| Compound | Symmetry | Method | Remark | E$_{form}$ [eV per atom] | measured |
|---|---|---|---|---|---|
| Sc$_3$Ni$_2$Cu intermetallic | #123 | DFT-r2SCAN | - | -0.40 | - |
| pyrochlore Gd$_2$Pd$_2$O$_7$ | - | DFT-HSE06 | - | -1.88 | - |
| magnesium vanadium oxide (MgV$_6$O$_{15}$) | #8 | r2SCAN+U | - | -2.40 | - |
| Pb3GeS4 | R-3m | DFT-HSE06 | - | -0.44 | - |
| orthorhombic SiP | #36 | r2SCAN+rVV10 | - | -0.17 | formation enthalpy = -62 kJ/mol, or -0.321 eV/atom (298 K, relative to white phosphorus) |
| TiCuAu intermetallic | #191 | TM | doubtful: it includes the strain energy of another functional's geometry | -0.13 | - |
| chromium platinum arsenide (CrPt$_5$As) | #123 | DFT-r2SCAN | - | -0.31 | - |
| Na2CuHgF6 | P21/c | r2SCAN+U | - | -2.24 | - |
| Mg$_2$PtPd intermetallic | #123 | DFT-r2SCAN | - | -0.83 | - |
| Sr$_4$Ga$_6$O$_{12}$(O$_2$) | #146 | DFT-HSE06 | - | -2.25 | - |
| manganese oxide (Mn$_2$O$_3$) | #61 | PBE+D3 | D3 may have made this false | -1.67 | formation enthalpy = -958 kJ/mol (orthorhombic) |
| LaYInGa intermetallic | #216 | r2SCAN+SOC | - | -0.61 | - |